- rhombohedral ZnGeS3 [R3c, no. 161]: PET-MAD-S 1.6+D3(BJ) (machine-learned potential) unit cell volume (hexagonal axes) 538.8 Å³, number of formula units Z 6, volume per atom 17.96 Å³
- stannite CuZn2GaSe4 [I-42m, no. 121]: PET-OMat-S (machine-learned potential) unit cell volume 369.6 Å³, number of formula units Z 2
- tetragonal KGaO2 [I-42d, no. 122]: r2SCAN unit cell volume (Z = 4) 242.3 Å³, volume per atom 15.14 Å³
- cubic perovskite SrNbO3 [Pm-3m]: MACE-MPA-0 (machine-learned potential) unit cell volume 67.85 Å³, number of formula units Z 1
- tetragonal Mn5P3 [I4/mcm, no. 140]: PBEsol unit cell volume 348.0 Å³, number of atoms in the cell 32
- POCl3 [Cmc21]: rev-vdW-DF2 unit cell volume (Z = 4) 532.2 Å³
- trigonal In2AlGaAs4 [P3m1, no. 156]: PBEsol unit cell volume 203.7 Å³, number of atoms in the cell 8, volume per atom 25.46 Å³
- Ta2Ni [Fmmm]: rVV10 unit cell volume (Z = 4) 192.9 Å³
- tetragonal RbK2OI [P4/mmm, no. 123]: r²SCAN+rVV10 unit cell volume (Z = 1) 153.1 Å³, volume per atom 30.62 Å³
- TiTaNb [I4mm]: r2SCAN unit cell volume 106.3 Å³, number of formula units Z 2
- Y2MgCo2 [P4/mbm]: r2SCAN unit cell volume (10 atoms) 209.6 Å³
- trigonal CaIr2O6 [P-31m, no. 162]: MACE-MPA-0 (machine-learned potential) unit cell volume (Z = 1) 122.1 Å³